Calculated properties

[r2SCAN] 4H-SiC (P63mc), antisite C on the Si sublattice paired with a P substitutional on Si: metastable (+/0) CTL above the VBM = 2.46 eV, metastable (0/-) CTL above the VBM = 2.56 eV